With DFT (r2SCAN), we obtain for Pd5Sb (space group C2/m, No. 12) a n(Pd 4d) per atom summed over filled states of 9.4, a normalized first moment of the occupied Pd 4d projected density of states about E_F of -2.67 eV, a n(Sb 5s) per atom summed over filled states of 1.5, a normalized first moment of the occupied Sb 5s projected density of states about E_F of -10.48 eV, a n(Sb 5p) per atom summed over filled states of 3.1 and a normalized first moment of the occupied Sb 5p projected density of states about E_F of -4.80 eV.

Calculations on the (0001) surface of LiErSe2 (space group R-3m, No. 166) (terminated by a half-occupied layer of Li over Se, from the bulk band edges) with DFT (r2SCAN) (remark: 4f levels left out) yield an E_vac − E_CBM of 2.53 eV.

With DD-RSH-CAM, we obtain for ordered Mg0.25Cd0.75F2 (space group Immm, No. 71) a calculated band gap E_g of 9.51 eV.

Calculations on CsNiNpSe3 (space group P21/m, No. 11) with r2SCAN+rVV10 yield a D(E_F) with spin-orbit interaction of 0.34 per eV per atom.

Calculations on YRhGe3 (space group I4mm, No. 107) with DFT (r2SCAN) yield a formation enthalpy of -0.65 eV/atom.

Calculations on Cs3W2Cl9 (space group P63/mmc, No. 194) with r2SCAN+U+rVV10 yield a n(Cs 5p) per atom summed over filled states of 6.0, a Cs 5p-band center vs. VBM (occupied states) of -6.99 eV, a n(W 5d) per atom summed over filled states of 4.5, a W 5d-band center vs. VBM (occupied states) of -2.68 eV, a n(Cl 3p) per atom summed over filled states of 5.5 and a Cl 3p-band center vs. VBM (occupied states) of -2.71 eV.

Calculations on TiNF (space group Pmmn, No. 59) with hybrid DFT (HSE06) yield a calculated band gap E_g of 1.71 eV.

Calculations on Ti4VN (space group Cmc21, No. 36) with r2SCAN + spin-orbit coupling yield an anisotropy constant K of 0.032 MJ/m³, a magnetic anisotropy energy (MAE) of 0.017 meV per magnetic atom and a spin part of the magnetisation of 0.14 T.